Simulation summary

Q: What does r2SCAN+rVV10 give for NaAg₂GeF₈ [P2/m]?
A: The net moment is 0.00 μB/formula unit.

Task: estimate the DFT (PBEsol) result for Ca₂NiO₄ [Fd3̄m] (remark: another spin order may be lower).
Answer: net moment 4.00 μB/formula unit

Q: What does HSEsol give for Li₁₇MnTiTa₁₇O₃₆ [Cm] (remark: the magnetic order is undecided)?
A: The net moment is 5.00 μB/formula unit.

Q: What does DFT (PBEsol) give for NaAuS [Ccc2]?
A: The net moment is 0.00 μB/formula unit.

Q: What does DFT (r2SCAN) give for L10 NiFe [P4/mmm]?
A: The net moment is 3.51 μB/formula unit.

Task: estimate the DFT (r2SCAN) result for YAgGeTe3 [R3m].
Answer: net moment 0.00 μB/formula unit

Task: estimate the r2SCAN+U+rVV10 result for NiSb₃O₆ [P4₂].
Answer: net moment 0.00 μB/formula unit

Task: estimate the r2SCAN+rVV10 result for C₆HN₂OS₄ [Fdd2].
Answer: net moment 1.00 μB/formula unit